## Hf₄ZrNi₅ in P4/mmm
PBEsol results
volume of the unit cell: 155.0 Å³
number of formula units Z: 1

## CaPb₂O₅ in C2/c
r²SCAN results
volume of the unit cell: 495.6 Å³
number of atoms in the cell: 32

## GeSi₃ in P3m1
PBEsol results
cell volume: 82.47 Å³
number of formula units Z: 1

## MoCu₅ in R32
PBEsol results
cell volume V (hexagonal axes): 219.2 Å³
number of atoms in the cell: 18

## Ir
r²SCAN results
unit cell volume (4 atoms): 57.17 Å³
volume per atom: 14.29 Å³

## ZrSn₂Se₆ in P-31m
rev-vdW-DF2 results
unit-cell volume: 236.2 Å³
number of formula units Z: 1

## V5CdC2 in Immm
PBEsol results
unit cell volume: 187.0 Å³
number of atoms in the cell: 16

## IrCoAl₂ in I4/mmm
PET-OMat-S (machine-learned potential) results
cell volume V (16 atoms): 204.6 Å³